Simulation summary

[r²SCAN+rVV10 with HSE06 band edges] I41/a SrWO4(001) on Cm AlGa3N4(010) [wurtzite (11-20)]: VBM of the film relative to the substrate = -1.87 eV, CBM of the film relative to the substrate = 0.343 eV
[r²SCAN+rVV10 with HSE06 band edges] Si3N4 (11-20) (P63/m)/TiO2 (110) (P42/mnm): VBM of the film relative to the substrate = -0.36 eV, CBM of the film relative to the substrate = 2.05 eV
[r²SCAN+rVV10 with HSE06 band edges] CdZnTe2 (112) (P-4m2) [zincblende (110)]/CuAlTe2 (110) (I-42d) (remark: not checked against measurements): VBM of the film relative to the substrate = -0.14 eV, CBM of the film relative to the substrate = -0.73 eV
[r²SCAN+rVV10 with HSE06 band edges] SrHfO3 (001) (Pnma)/LaYO3 (100) (Pnma): VBM of the film relative to the substrate = -0.287 eV, CBM of the film relative to the substrate = -0.900 eV
[r²SCAN+rVV10 with HSE06 band edges] InP (110) (F-43m)/AlGaAs2 (100) (P-4m2) [zincblende (110)], lattice match 3 (remark: this method missed its lab check): VBM of the film relative to the substrate = -0.13 eV, CBM of the film relative to the substrate = -0.50 eV
[HSE06] Si (110) (Fd-3m)/CuAlSe2 (110) (I-42d) (remark: not checked against measurements): VBM of the film relative to the substrate = 0.63 eV, CBM of the film relative to the substrate = -0.55 eV
[r²SCAN+rVV10 with HSE06 band edges] CdS (100) (F-43m)/NdB3O6 (10-1) (C2/c) (remark: 4f levels left out): VBM of the film relative to the substrate = 2.40 eV, CBM of the film relative to the substrate = -2.94 eV
[r²SCAN+rVV10 with HSE06 band edges] SrF2 (110) (Fm-3m)/SrTiO3 (110) (Pm-3m): VBM of the film relative to the substrate = -3.26 eV, CBM of the film relative to the substrate = 2.48 eV